Simulation summary

Calculations on hexagonal ZrFe6Ge6 (space group P6/mmm) with r2SCAN yield a square root of the per-axis mean-square displacement (MSD) of Zr at 0 K of 0.035 Å, a square root of the per-axis mean-square displacement (MSD) of Fe at 0 K of 0.039 Å and a square root of the per-axis mean-square displacement (MSD) of Ge at 0 K of 0.039 Å.
With PBEsol, we obtain for a neutral yttrium-site vacancy (next to 1 Ga, 7 In and 6 Y) in monoclinic Y6In5Ga (space group C2/m) (periodic cell with 36 atoms) a N(E) within ~0.4 eV of EF of 0.601 states/eV per atom.
Calculations on Rb2TiWN4 (space group I-4) (+2% biaxial strain in the (001) plane) with HSE06 yield a lattice parameter a of 6.042 Å, a length of lattice vector c of 8.358 Å, a density of 4.993 g/cm^3, a ⟨dNN⟩ of 2.199 Å, a minimum first-shell distance around W of 1.854 Å and a longest W bond length in the first coordination shell of 1.854 Å.
With r²SCAN+rVV10, we obtain for triclinic C14H13CuN3OS (space group P-1) a per-atom electron population of the occupied N(2p) states of 3.8, a nitrogen 2p band centre (filled states only, valence band top at zero) of -5.27 eV, a per-atom electron population of the occupied H(1s) states of 0.7, a hydrogen 1s band centre (filled states only, valence band top at zero) of -6.37 eV, a per-atom electron population of the occupied Cu(3d) states of 9.3 and a copper 3d band centre (filled states only, valence band top at zero) of -2.63 eV.
Calculations on Sc2N (space group I41/amd) with r²SCAN+D3(BJ)-ATM yield an atomic volume of 16 Å³/atom.
With r²SCAN+rVV10, we obtain for SmBiO2Br2 (space group P4mm) (remark: 4f levels left out) an energy above hull (E_hull) of 0.0 meV per atom, a density of 7.49 g/cm^3 and a ΔEf with SOC of -2.203 eV per atom.
Calculations on hexagonal MgPd6As4 (space group P-6m2) with r2SCAN yield a ratio of absorption cross-section to particle volume for a small sphere suspended in water at wavelengths of 400 to 700 nm of 19 μm²/μm³ and a ratio of absorption cross-section to particle volume for a small sphere suspended in water at wavelengths of 700 to 1350 nm of 5.6 μm²/μm³.
With r²SCAN+rVV10, we obtain for Sr3Ca2Bi4 (space group P21/c) an electron effective mass along the b axis of 0.32 m_e, an electron effective mass along a direction 9° from [001] of 0.73 m_e and an effective electron mass at 9° to the a* axis of 6.7 m_e.
With rev-vdW-DF2, we obtain for NaHgF3 (space group Pnma) a ΔHf of -2.0 eV per atom.
Calculations on the (100) surface of Rb2PdSe2 (space group Immm) (5.7 Å film) with LDA (remark: doubtful) yield a workfunction of 3.0 eV.
With r2SCAN, we obtain for tetragonal CaIr2Al3 (space group P4/mmm) a density of 8.527 g/cm^3, a ⟨dNN⟩ of 2.665 Å, a lattice parameter a of 2.971 Å, a length of lattice vector c of 11.15 Å and an average nearest-neighbor distance at the 8-coordinate Ir site of 2.606 Å.
Calculations on trigonal GaGeAs2 (space group P-3m1) with r²SCAN+rVV10 yield an atomic volume of 23 Å³/atom.
Calculations on F on S's site in HP2-SiS2 (space group P21/c) (site 4e at 0.41 0.14 0.58, in the growth that favours it most) with r²SCAN with HSE06 band edges yield a formation energy (EF = Eg/2) of 1.63 eV.
With r2SCAN, we obtain for rhombohedral Pd12Cu6Sb (space group R-3) an average Bader volume per Pd atom of 15.4 Å^3, an average Bader volume per Cu atom of 11.5 Å^3 and an average Bader volume per Sb atom of 15.8 Å^3.
Calculations on TaWCo6 (space group Pmm2) (-2% biaxial strain in the (001) plane) with PBEsol yield a N(E) within ~0.2 eV of EF of 0.964 states/eV per atom, a spin polarization P close to the Fermi level of -4.21 %, a largest single-site spin moment (m_max) of 0.556 μB, a strain energy of 14.72 meV per atom and a ⟨σ∥⟩ (tension positive) of -10.37 GPa.
With PBEsol, we obtain for Cs2MgSiTe4 (space group I-42m) a harmonic mean of the directional hole effective masses of 0.506 m_e, a Hill-averaged shear modulus GH of 8.44 GPa, an isotropic Young's modulus in the Voigt–Reuss–Hill (VRH) scheme of 21.82 GPa, a C11 of 29.80 GPa and a C12 of 10.25 GPa.